V3Cr3W2 in R-3m was studied in MACE-MPA-0 (machine-learned potential), where its unit cell volume (hexagonal axes, Z = 3) equals 327.0 Å³. Ir2RhAl3 in Cmmm was studied in r2SCAN+rVV10, where its unit cell volume equals 159.2 Å³ and its number of atoms in the cell equals 12. Within r2SCAN+rVV10, KEu2InSe4 in Cmmm, #65 is found to have a cell volume of 447.7 Å³, a number of atoms in the cell of 16 and a volume per atom of 27.98 Å³. Within DFT-PBEsol, SrCoCO2 in P4/mmm, #123 is found to have a conventional cell volume (5 atoms) of 56.59 Å³. Within r2SCAN+rVV10, Ti2RuNi2Pt5 in P4/mmm is found to have a volume of the unit cell (Z = 1) of 140.5 Å³. Within vdW-DF-cx, BaCu3 in R-3m, #166 is found to have a volume of the unit cell (hexagonal axes, Z = 3) of 249.6 Å³. Within rVV10, Sb6S4Te5 in Cm, #8 is found to have a unit cell volume (Z = 2) of 909.8 Å³ and a volume per atom of 30.33 Å³. Ba4O3 in R-3m, #166 was studied in MACE-MPA-0 (machine-learned potential), where its unit cell volume (hexagonal axes, 21 atoms) equals 578.8 Å³ and its volume per atom equals 27.56 Å³. Within DFT (LDA), TiPt2Al5 in P2/m, #10 is found to have a cell volume (8 atoms) of 117.7 Å³ and a volume per atom of 14.71 Å³. NiAl4Si in P4/mmm, #123 was studied in AM05, where its volume of the unit cell (6 atoms) equals 97.20 Å³. LaVO3 in Imma was studied in DFT-PBEsol, where its unit-cell volume (20 atoms) equals 235.8 Å³. CsRb2CrF6 in Fm-3m, #225 was studied in DFT-PBEsol, where its cell volume (Z = 4) equals 793.6 Å³ and its volume per atom equals 19.84 Å³. La2Au in Cmcm was studied in DFT-r2SCAN, where its unit cell volume (12 atoms) equals 386.0 Å³. rutile NbO2 was studied in DFT (LDA), where its conventional cell volume equals 70.48 Å³, its number of formula units Z equals 2 and its volume per atom equals 11.75 Å³. Au2InGaO4 in Pnnm, #58 was studied in PET-MAD-S 1.6+D3(BJ) (machine-learned potential), where its unit cell volume (16 atoms) equals 211.0 Å³ and its volume per atom equals 13.19 Å³. Within vdW-DF, Ge2Ga2Te5 in Cm, #8 is found to have a volume of the conventional unit cell (18 atoms) of 580.6 Å³.